According to r2SCAN+rVV10, YBi2ScO8 (space group P2/c) has a cell volume V (24 atoms) of 304.8 Å³. At the r2SCAN meta-GGA level, Ge2Si (space group I4/mmm) shows a cell volume V of 113.9 Å³, a number of atoms in the cell of 6 and a volume per atom of 18.98 Å³. According to PET-OMAD-S+D3(BJ) (machine-learned potential), MgScSe2I (space group I-4m2) has a cell volume V (10 atoms) of 277.2 Å³ and a volume per atom of 27.72 Å³. At the r2SCAN+U level, Mn2MoF7 (space group P2_1) shows a cell volume V of 282.8 Å³, a number of atoms in the cell of 20 and a volume per atom of 14.14 Å³. At the SOGGA level, TaWAu8 (space group Cmmm) shows a cell volume V of 331.2 Å³, a number of atoms in the cell of 20 and a volume per atom of 16.56 Å³. According to HSE06 hybrid DFT, monoclinic Cu2SnS3 has a cell volume V of 488.4 Å³, a number of formula units Z of 4 and a volume per atom of 20.35 Å³. According to PBE+U, CoFe2V2O8 (space group Cmce) has a cell volume V of 615.2 Å³ and a number of formula units Z of 4. At the PET-OMat-S (machine-learned potential) level, PbSe2 (space group Fd-3m) shows a cell volume V (Z = 16) of 1438 Å³. According to SevenNet-0 (machine-learned potential), Zr2N (space group I4_1/amd) has a cell volume V of 201.3 Å³ and a number of formula units Z of 4. According to r2SCAN meta-GGA, TiFe15P64 (space group C2) has a cell volume V of 2288 Å³, a number of atoms in the cell of 160 and a volume per atom of 14.30 Å³. At the PET-OMat-S (machine-learned potential) level, Cr2Se3 (space group P-31c) shows a cell volume V of 412.7 Å³, a number of atoms in the cell of 20 and a volume per atom of 20.63 Å³. According to r2SCAN meta-GGA, CaIrGe2 (space group Immm) has a cell volume V of 619.5 Å³ and a number of atoms in the cell of 32.